Calculated properties

## Li3Co2(PO4)(P2O7) (P1)
r2SCAN+U results
magnetic moment: 0.00 μB/formula unit